First-principles data

When Sc₂RhPtIn₄ (Amm2) is calculated with r²SCAN, the λ at the reflectance dip is 580 nm and the R at the reflectance dip is 49 %.
We ran HSE06 on N_O in calcium metasilicate-walstromite (2i site at (0.45, 0.69, 0.86)) and found that its spectral width of the emission at room temperature (e⁻ capture, initial q = 0) is 0.84 eV.
We ran r²SCAN on BaAg₃Si (I4mm) and found that its real part of the relative permittivity at 633 nm is -0.99 and its absorptive part ε_2 of the complex permittivity for 633 nm light is 22.
We ran r2SCAN+rVV10 on PdGeO4 (C2/m) (at 300 K) and found that its frequency at which the normalised accumulated lattice thermal conductivity for 100 nm crystallites reaches 50% is 132 cm-1 and its frequency at which the normalised accumulated lattice thermal conductivity for 100 nm crystallites reaches 90% is 280 cm-1.
We ran r²SCAN on Hᵢ in wurtzite aluminum nitride and found that its metastable (0/1+) level relative to the valence band maximum is 3.36 eV and its metastable (1−/0) level relative to the valence band maximum is 1.87 eV.
We ran PBEsol on Co2Si (Fm-3m) (-1% biaxial strain in the (001) plane) and found that its frequency of the lowest Γ-point optical mode (negative values denote imaginary frequencies) is 240.4 cm-1.
We ran r2SCAN + SOC on Ba7Pd(BO3)6 (R-3) (remark: The holes are so heavy that they may hop rather than move in bands, which the calculation assumes) and found that its intrinsic carrier concentration at 900 K is 1.6e+16 per cm³.
We ran HSE06 on K₂Zn₃O₄ (C2/c) and found that its optical permittivity ε_opt is 3.23, its refractive index n is 1.80, its refractive index anisotropy (Δn) is 0.042, its reflectivity below the band gap is 0.081 and its optical polarizability is 13.3 Å³ per formula unit.